crystal & space group & theory & result \\
\hline
Mg₂CuAu₄ & I4/mmm, tetragonal & optB86b-vdW & unit cell volume 248.4 Å³; number of atoms in the cell 14 \\
Ba₂CaAs₂ & P2₁/c, monoclinic & r2SCAN+rVV10 & unit cell volume (20 atoms) 703.4 Å³ \\
Cr3Si-type Nb₃Pt & - & r2SCAN+rVV10 & unit cell volume (Z = 2) 137.2 Å³; volume per atom 17.14 Å³ \\
Tl₂CaTa₂O₇ & C2/m, monoclinic & r2SCAN+rVV10 & unit cell volume 351.4 Å³; number of atoms in the cell 24 \\
MgHg₄S₄Se & R3m, rhombohedral & GGA-PBEsol & unit cell volume (hexagonal axes, 30 atoms) 764.1 Å³ \\
rutile niobium dioxide & P4₂/mnm, tetragonal & TM & unit cell volume (Z = 2) 71.01 Å³ \\
Nb2MoGa2 & P4/mbm & SevenNet-0 (machine-learned potential) & unit cell volume 165.8 Å³; number of formula units Z 2 \\
MgIn₃ & R-3m, rhombohedral & PET-OMAD-S (machine-learned potential) & unit cell volume (hexagonal axes, 12 atoms) 286.2 Å³ \\
FeRuGe₃ & P-4c2, tetragonal & r²SCAN & unit cell volume 290.4 Å³; number of formula units Z 4 \\
Eu3STe2 & P-3m1 & PBE+U & unit cell volume 199.8 Å³; number of atoms in the cell 6; volume per atom 33.31 Å³ \\
half-Heusler ErPdBi & - & r2SCANh & unit cell volume 289.9 Å³; number of atoms in the cell 12 \\
Sc₃Al₂N₅ & C2/m, monoclinic & MACE-MPA-0 (machine-learned potential) & unit cell volume 208.3 Å³; number of formula units Z 2; volume per atom 10.41 Å³ \\
Cd₅S₂Te₃ & I-4m2, tetragonal & MACE-MPA-0 (machine-learned potential) & unit cell volume 643.8 Å³; number of formula units Z 2 \\
TiO2 & Im-3m & GGA-PBE & unit cell volume 1047 Å³; number of atoms in the cell 36 \\
BaFeTeO₆ & P312, trigonal & HSE & unit cell volume (9 atoms) 129.5 Å³; volume per atom 14.39 Å³ \\
ZnHgSeTe & R3m, rhombohedral & PET-MAD-S 1.6+D3(BJ) (machine-learned potential) & unit cell volume (hexagonal axes, 12 atoms) 340.2 Å³ \\
La₆CuW₂O₁₃Cl₅ & P-1, triclinic & r2SCAN+rVV10 & unit cell volume 826.2 Å³; number of atoms in the cell 54 \\
Cu₂BeSiTe₄ & I-4, tetragonal & r2SCANh & unit cell volume (16 atoms) 399.7 Å³ \\
AcLaS4 & Cm & r²SCAN & unit cell volume 327.6 Å³; number of formula units Z 2 \\
Ba3SrRh2H10 & Pmm2 & r²SCAN & unit cell volume (16 atoms) 249.3 Å³ \\
HgSnS & P3m1, trigonal & r²SCAN & unit cell volume 82.60 Å³; number of formula units Z 1; volume per atom 27.53 Å³ \\
alpha-lithium nitride & - & GGA-PBE & unit cell volume (Z = 1) 45.39 Å³ \\
Ge₂SnS₂Te & Imm2, orthorhombic & PET-OMat-S (machine-learned potential) & unit cell volume (Z = 2) 301.3 Å³ \\
Sc₄Nb₃Se & Cmmm, orthorhombic & HISS & unit cell volume (16 atoms) 338.1 Å³ \\